Calculations on SbBN2 [R3m] with MACE-MPA-0 (machine-learned potential) yield a conventional cell volume (hexagonal axes) of 129.4 Å³ and a number of formula units Z of 3. With HSE06, we obtain for MgO2 [Immm] a conventional cell volume of 56.75 Å³ and a number of formula units Z of 2. With r2SCAN+D4, we obtain for ZrTe2Br5 [C2/m] a conventional cell volume of 1121 Å³ and a number of formula units Z of 4. Calculations on TaWN2 [P-6m2] with r2SCAN yield a conventional cell volume of 41.88 Å³ and a number of atoms in the cell of 4. Calculations on GaZn3Hf2 [Fmmm] with r2SCAN yield a conventional cell volume (Z = 8) of 793.4 Å³. With PBEsol, we obtain for Ru2IrCo4 [Cm] a conventional cell volume (Z = 2) of 167.5 Å³. With HSE06, we obtain for Mg5S4Se [R3m] a conventional cell volume (hexagonal axes) of 702.0 Å³ and a number of formula units Z of 3. Calculations on Cd4RbAs3 [R-3m] with r2SCAN yield a conventional cell volume (hexagonal axes, 24 atoms) of 655.9 Å³. With r2SCAN, we obtain for Pt9Zr2Mg [P4/mmm] a conventional cell volume of 190.7 Å³ and a number of atoms in the cell of 12. With r2SCAN+D3(BJ), we obtain for MgAsSe3 [R-3] a conventional cell volume (hexagonal axes) of 741.0 Å³, a number of atoms in the cell of 30 and a volume per atom of 24.70 Å³. Calculations on GeSi2O6 [C2/c] with MACE-MPA-0 (machine-learned potential) yield a conventional cell volume of 407.9 Å³ and a number of atoms in the cell of 36. With PBEsol, we obtain for In3P2As [Pmm2] a conventional cell volume (Z = 2) of 315.6 Å³.